Computed values

[r2SCAN+rVV10] RbScTeS (R-3m): formation energy = -1.69 eV per atom
[TM] NbTiN (P31m): formation energy = -1.22 eV per atom